According to r2SCAN, ZnNiCa (P63/mmc, #194) has a V/N of 19.5 Å³/atom.
At the r2SCAN+rVV10 level, ZrK2As2S6 (P-3, #147) shows a NN As–S separation of 2.27 Å, a NN Zr–S separation of 2.58 Å and a NN K–S separation of 3.18 Å.
According to r2SCAN+rVV10, Ge30Sb7 (P2/m, #10) has a crystallographic density Dx of 5.46 g/cc, a decomposition energy (negative if stable) of 62 meV/atom, an atomisation energy per atom of 3.76 eV/atom and a N(EF) of 0.10 per eV per atom.
According to r2SCAN+rVV10 with HSE06 band edges, NaTmS2(10-14) on a Cu2ZnSnSe4(001) substrate (remark: 4f levels left out) has a valence band discontinuity ΔEv (positive if higher in NaTmS2) of -1.28 eV and a conduction band discontinuity ΔEc (positive if higher in NaTmS2) of 1.12 eV.
According to r2SCAN, Sc4GeP2 (Cmcm, #63) has a shear modulus G of 48.7 GPa, a Young modulus of 124 GPa, a negative ratio of transverse to axial strain of 0.27, a crystallographic density Dx of 3.65 g/cc, a bulk modulus (K) of 89.0 GPa and a universal anisotropy index A^U of 0.35.
At the r2SCAN+rVV10 level, BaGe2Te2Se3 (I41/amd) shows a crystallographic density Dx of 5.09 g/cc and an atomisation energy per atom of 3.66 eV/atom.
At the r2SCAN+SOC level, electrons in Ca3Sn2O7 (Cmcm) shows a max. power factor/τ (T = 300 K) of 2.8 ×10¹⁰ W/(m K² s), a max. power factor/τ (T = 600 K) of 7.6 ×10¹⁰ W/(m K² s) and a max. power factor/τ (T = 900 K) of 13 ×10¹⁰ W/(m K² s).
According to r2SCAN, magnetoplumbite (lead hexaferrite) has a m_spin(Fe) of 3.83 μ_B.
According to r2SCAN, Pt7Ge2B2 (Cmmm, #65) has an interband imaginary permittivity ε″ at 3 eV of 15 and an interband imaginary permittivity ε″ at 5 eV of 8.7.
At the r2SCAN level, AlNi14W (P4/mmm, #123) shows a mean W Bader volume of 13.2 Å3, a mean Ni Bader volume of 11.2 Å3 and a mean Al Bader volume of 4.8 Å3.
At the r2SCAN with HSE06 band edges level, Ga/a-SiO2 (remark: a learned potential made the glass; doubtful) shows a Schottky barrier height for holes of 5.045 eV.
At the r2SCAN with HSE06 band edges level, P_Si in Al2Mg3Si3O12 (Ia-3d, #230) (in the growth regime where the defect forms most readily) shows a formation energy at the VBM for charge state +1 of -3.62 eV, a formation energy at the VBM for charge state 0 of 2.16 eV and a formation energy at the VBM for charge state -1 of 8.41 eV.
According to PBEsol, Y2CS (R3m, #160) has a lowest zone-center optical phonon frequency (negative if imaginary) of 140.5 1/cm.
At the r2SCAN level, InAgRuLa2 (P21/m, #11) shows an interband imaginary permittivity ε″ at 0.5 eV of 76, an interband imaginary permittivity ε″ at 0.75 eV of 47, an interband imaginary permittivity ε″ at 1 eV of 36, an interband imaginary permittivity ε″ at 1.25 eV of 30, an interband imaginary permittivity ε″ at 1.5 eV of 27 and an interband imaginary permittivity ε″ at 2 eV of 20.
According to r2SCAN, CuNi2Ca6 (Immm, #71) has a 450 nm reflectance of 55 %, a 550 nm reflectance of 57 %, a 633 nm reflectance of 61 % and a 650 nm reflectance of 62 %.
According to r2SCAN, Zr2BeBN (P63/mmc) has a V/N of 11.7 Å³/atom.
At the PBE+U level, ferrous metasilicate (Pbca, #61) shows a ΔEf of -2.49 eV/atom. Measurements on FeSiO3 (Pbca) find a formation enthalpy of -1195.2 kJ/mol (ferrosilite, 298.15 K).
According to r2SCAN, MoAc3N5 (I4/mcm, #140) has a 2p-projected electron count per N site in the occupied bands of 3.9 and a DOS-weighted average of E − E_VBM over occupied N 2p states of -2.77 eV.
At the r2SCAN level, AgYSrS3 (C2/m, #12) shows an electron effective mass along the b axis of 0.35 m0, an effective electron mass in the c direction of 0.37 m0 and an electron effective mass m* parallel to the reciprocal axis a* of 1.1 m0.
At the r2SCAN+rVV10 level, Y6Sb2As3Te (C2/m) shows a single-crystal elastic constant C46 of -9.8 GPa.
At the r2SCAN level, Sn4Sr(001) (Cmcm, #63) (terminated by a half-occupied layer of Sn over Sn and SrSn) shows a mean in-plane tensile surface stress of 0.7 N/m.
At the r2SCAN level, LaCuZn12 (Fm-3c) (spin-orbit: if heavy) shows a phonon-limited resistivity at 300 K along the most conductive direction (r2SCAN, with any spin-orbit correction) of 14.72 uOhm cm, a resistivity anisotropy ρ_max/ρ_min (r2SCAN, with any spin-orbit correction) of 1.00, a Ziman resistivity ρe-ph at T = 77 K of 2.50 uOhm cm, a phonon-limited TCR at 300 K (r2SCAN, including any SOC correction) of 0.356 % per K, a r2SCAN Drude scattering time τ of electrons at 300 K, including any SOC correction of 26.9 fs and a ħω_p (r2SCAN, incl. any SOC correction) of 3.52 eV.
At the r2SCAN level, Al2RhNi (Pmma, #51) shows a V/N of 12.6 Å³/atom.
At the PBEsol level, Bi_Sc (site 2 of 2) in Sc3S4 (Cmmm, #65) (substitution level 1/12) shows an electronic DOS in a window of about ±0.4 eV centered on the Fermi energy of 0.302 states/eV per atom.
At the r2SCAN level, NbLuEu2O6 (P21/c, #14) shows a magnetic moment per atom of 0.00 μB/atom.
At the r2SCAN level, Ga4Au3Sr2Si (P-4m2, #115) shows a D(EF) with spin-orbit interaction of 0.40 per eV per atom.
At the OFR2 level, Al7Ga5(100) (C2/m, #12) (13.1-Å-thick slab) (remark: doubtful) shows an electronic DOS in a window of about ±0.2 eV centered on the Fermi energy of 0.360 states/eV per atom.
According to r2SCAN+U, the (01-12) surface of CoRuF6 (R-3) (ending in half a plane of F over 2 F, CoRu, 2 F, 2 F and 2 F) has a magnetic moment within the atomic spheres of the uppermost Co atoms of 2.59 μ_B and a magnetic moment within the atomic spheres of the uppermost Ru atoms of 1.07 μ_B.
At the r2SCAN+rVV10 with HSE06 band edges level, BiOCl(001) on a WS2(0001) substrate shows a valence band discontinuity ΔEv (positive if higher in BiOCl) of -2.81 eV.
At the SevenNet-0 (machine-learned potential) level, ordered Cd0.4Zn0.6O (R3m, #160) shows a V/N of 14.2 Å³/atom.
According to HSE06+D3, CaClI (C2/m) has a lowest zone-center optical phonon frequency (negative if imaginary) of 43.70 1/cm.
According to r2SCAN+U, BaMnPO4F2(001) (P21/c, #14) (terminated by O over O (out of BaPO), F, BaP (out of BaPO) and O) has an outward displacement of the outermost O atoms relative to the slab centre of -0.18 Å.